DFT results

MgCd₅Se₄Te₂ in P3m1 / PET-OMat-S (machine-learned potential) / volume of the conventional unit cell (12 atoms): 378.3 Å³
TaNb₃Se₈ in P2/m / SevenNet-l3i5 (machine-learned potential) / unit cell volume: 269.7 Å³ / number of formula units Z: 1
Li₂Bi₄Se₇ in R3̄m / r²SCAN+rVV10 / unit cell volume (hexagonal axes): 1030 Å³ / number of atoms in the cell: 39 / volume per atom: 26.41 Å³
CuSe₃ in P4/mmm / PBE / unit cell volume (4 atoms): 93.74 Å³
Zn2SeTe in P3m1 / r2SCAN / unit cell volume (4 atoms): 102.5 Å³
KTlGeCl₆ in F4̄3m / vdW-DF / volume of the unit cell: 1001 Å³ / number of formula units Z: 4
Mg₁₄SnSb in Amm2 / PBEsol / conventional cell volume: 728.1 Å³ / number of atoms in the cell: 32
TaW2 in Fmmm / MACE-MPA-0 (machine-learned potential) / unit cell volume (Z = 4): 201.2 Å³
LaTi₂Rh₂ in I4/mmm / PET-OMAD-S (machine-learned potential) / cell volume V (10 atoms): 193.9 Å³
Ti₄SnO₁₀ in P4̄2₁m / r2SCAN / unit cell volume (Z = 2): 322.5 Å³
YTiO₃Cl in C2/m / r2SCAN / unit cell volume: 362.9 Å³ / number of atoms in the cell: 24
CeIr2 in Fd-3m / BLYP / unit-cell volume (Z = 8): 468.5 Å³
rock-salt ScS / PET-OMAD-S (machine-learned potential) / cell volume V: 136.2 Å³ / number of formula units Z: 4
CuBiTeSe in Pmc2₁ / revPBE / volume of the conventional unit cell (Z = 2): 248.8 Å³
rhombohedral Th₂Co₁₇ / r2SCAN / cell volume V (hexagonal axes): 733.6 Å³ / number of atoms in the cell: 57
V₃Ta₂NbC₆ in P4mm / HSE06 / conventional cell volume: 120.3 Å³ / number of formula units Z: 1 / volume per atom: 10.03 Å³
Tl3AsSe3 in R3m / HSE06 / conventional cell volume (hexagonal axes, 21 atoms): 648.1 Å³
YNiGa2 in Cmmm / r2SCAN / unit cell volume: 285.0 Å³ / number of atoms in the cell: 16 / volume per atom: 17.81 Å³
Y₆SbTe₃S₂ in C2/m / r²SCAN+rVV10 / unit cell volume (24 atoms): 631.2 Å³
cubic SrNbO₃ / WC / unit-cell volume (5 atoms): 65.21 Å³
ScInGaAlN₄ in Pm / PET-OMat-S (machine-learned potential) / unit cell volume: 104.7 Å³ / number of formula units Z: 1
LaMoN₃ in P31c / r2SCAN / unit cell volume: 280.8 Å³ / number of atoms in the cell: 20
CdSnP₂ chalcopyrite / r2SCAN / conventional cell volume: 407.7 Å³ / number of atoms in the cell: 16
TaNbO4 in P21 / r2SCAN / cell volume V (12 atoms): 140.3 Å³ / volume per atom: 11.69 Å³